Within CHGNet 0.3.0 (machine-learned potential), InAl5N6 (indium aluminum nitride) (space group Cm) is found to have a unit-cell volume (24 atoms) of 275.2 Å³.
Within DFT (r2SCAN), ZrSiN2O (space group Cc) is found to have a volume of the conventional unit cell of 307.4 Å³ and a number of formula units Z of 4.
Within DFT (r2SCAN), orthorhombic Ti3Sn is found to have a conventional cell volume of 289.0 Å³ and a number of formula units Z of 4.
Within HSEsol, AuInSe2 (gold indium selenide) (space group I-42m) is found to have a volume of the conventional unit cell (16 atoms) of 447.5 Å³.